Simulation summary

Formula	Space group	Theory	Layer strain when freed [%]	Layer spacing in the crystal [Å]	Shortest contact between layers [Å]
Zr₂PTe₂	R3̄m	r²SCAN+rVV10	0.0	9.88	3.92